Computed values

InGa12AlN14 (R3, rhombohedral) by r2SCAN's bands fitted to HSE06's (with spin-orbit coupling) -> band gap of the bands used, in HSE06 with spin-orbit coupling 2.88 eV
CsCu3O2 (P-3m1, trigonal), temperature: 900, bands: hse06, carriers: electrons, doping: 19 by r2SCAN's bands fitted to HSE06's (with spin-orbit coupling) -> band gap of the bands used, in HSE06 with spin-orbit coupling 2.76 eV
CuHg2AlTe4 (I-4, tetragonal), temperature: 600, bands: hse06, carriers: electrons, doping: 19 by r2SCAN's bands fitted to HSE06's (with spin-orbit coupling) -> band gap of the bands used, in HSE06 with spin-orbit coupling 0.80 eV
CsYZnTe3 (Cmcm) by r2SCAN's bands fitted to HSE06's (with spin-orbit coupling) -> band gap of the bands used, in HSE06 with spin-orbit coupling 1.87 eV
In4S3 (Pnnm, orthorhombic), temperature: 300, bands: hse06, carriers: electrons, doping: 19 by r2SCAN's bands fitted to HSE06's (with spin-orbit coupling) -> band gap of the bands used, in HSE06 with spin-orbit coupling 1.13 eV
AlSiCN (P3m1, trigonal) by r2SCAN's bands fitted to HSE06's (with spin-orbit coupling) -> band gap of the bands used, in HSE06 with spin-orbit coupling 4.40 eV
Ge2TeSe (R3m), temperature: 900, bands: hse06, carriers: electrons, doping: 19 by r2SCAN's bands fitted to HSE06's (with spin-orbit coupling) -> band gap of the bands used, in HSE06 with spin-orbit coupling 0.62 eV
Cu2HgO2 (P4_12_12, tetragonal), temperature: 600, bands: hse06, carriers: holes, doping: 19 by r2SCAN's bands fitted to HSE06's (with spin-orbit coupling) -> band gap of the bands used, in HSE06 with spin-orbit coupling 1.34 eV
YMoB4 (Pbam) by r2SCAN's bands fitted to HSE06's (with spin-orbit coupling) -> band gap of the bands used, in HSE06 with spin-orbit coupling 0.54 eV
BiSbSe4 (Cm, monoclinic), temperature: 600, bands: hse06, carriers: electrons, doping: 19 by r2SCAN's bands fitted to HSE06's (with spin-orbit coupling) -> band gap of the bands used, in HSE06 with spin-orbit coupling 0.90 eV